Calculated properties

| crystal | space group | method | magnetic moment per formula unit [μB] |
|---|---|---|---|
| NaPu3S4 | Cmmm | DFT-r2SCAN | 16.98 |
| PtO$_2$ | P-3m1 | DFT-HSE06 | 0.00 |